Computed values

* BaPd(PO4)2 (No. 148), at a temperature of 600 K: r²SCAN wavenumber below which vibrational modes carry 50% of the heat current 59 cm-1, wavenumber below which vibrational modes carry 90% of the heat current 269 cm-1